DFT results

Crystal & Symmetry & Case & Functional & Remark & Result \\
\hline
NaLiMn$_3$Te$_4$ (sodium lithium manganese telluride) & No. 8 & - & rev-vdW-DF2 & - & magnetization M 1.6 μ_B/atom \\
La$_2$Sc$_2$O$_5$ (lanthanum scandium oxide) & No. 74 & - & r2SCAN & - & atomic volume 15 A^3/atom \\
K-Ba-Pb compound K$_2$BaPb$_4$ & No. 15 & - & r2SCAN & - & barium 5d density of states at the Fermi energy per eV per barium atom 0.074; lead 6s density of states at the Fermi energy per eV per lead atom 0.011; lead 6p density of states at the Fermi energy per eV per lead atom 0.10 \\
Ba$_2$GaNbO$_6$ (barium gallium niobium oxide) & No. 225 & (111) plane strained biaxially by -3% & HSE06 & - & computed lowest direct band-gap energy E$_{dir}$ 4.802 eV \\
gamma''-NbNi$_3$ & - & temp. 600 K & r2SCAN & - & median mean free path of heat-carrying phonons 8.9 nm; median phonon group velocity (heat-carrying modes) 2.7 km/s; median phonon lifetime (heat-carrying modes) 3.6 ps \\
Ba-Li-Cu compound Ba$_2$LiCu & No. 123 & - & PBEsol & without LO-TO splitting & highest phonon wavenumber at q = 0 (without LO–TO splitting) 217 cm^-1 \\
Ru-Pd-Al compound Ru$_2$PdAl$_3$ & No. 123 & - & r2SCAN & - & average Ru Bader charge -2.31 e; average Pd Bader charge -1.44 e; average Al Bader charge 2.02 e \\
F-43m InP(100) on Pmmm KAuO2(010) & - & - & r2SCAN+rVV10 with HSE06 band edges & - & VBO (InP relative to KAuO$_2$) 1.80 eV; CBO (InP relative to KAuO$_2$) 0.284 eV \\
R-3m RbTbS2(10-14) on R-3 CaPdF6(01-12) & - & - & r2SCAN+rVV10 & - & work of separation per unit area 1.41 J m⁻²; smallest cross-interface atomic separation 2.11 angstrom; interface dipole potential step ΔV -1.86 eV \\
Cd$_3$FeCu$_2$O$_6$ (cadmium iron copper oxide) & No. 12 & - & HSE12s & doubtful & atomic volume 12 A^3/atom \\
Cr3Ni3Pd & Imm2 & - & r2SCAN & - & formation enthalpy 0.0 eV atom⁻¹ \\
Hf-Ir-Sn compound Hf$_2$Ir$_5$Sn & No. 55 & - & r2SCAN & - & L* 78; colour parameter a* -1; CIELAB b* -1; chroma (C*$_{ab}$) 2 \\
La$_2$PdPtGe$_4$ (lanthanum palladium platinum germanide) & No. 38 & - & r2SCAN & - & interband ε$_2$ at 0.5 eV 50; interband ε$_2$ at 0.75 eV 45; interband ε$_2$ at 1 eV 30; interband ε$_2$ at 1.25 eV 18; interband ε$_2$ at 1.5 eV 16; interband ε$_2$ at 2 eV 15 \\
Tb-Pd-In compound TbPdIn & No. 189 & (10$\bar{1}$0) surface plane, terminated by TbPdIn over In & r2SCAN & - & electron work function 3.8 eV \\
PbZnF$_6$ (lead zinc fluoride) & No. 148 & - & r2SCAN & - & root-mean-square displacement of Pb along one axis at 298 K 0.098 angstrom; root-mean-square displacement of Zn along one axis at 298 K 0.106 angstrom; root-mean-square displacement of F along one axis at 298 K 0.133 angstrom \\
Ba$_3$Sn$_2$P$_4$ (barium tin phosphide) & No. 15 & - & r2SCAN+rVV10 & - & formation energy relative to the convex hull 98 meV atom⁻¹; cohesive energy 3.95 eV atom⁻¹; density 4.49 g/cm^3; ΔE$_f$ with SOC -0.865 eV atom⁻¹ \\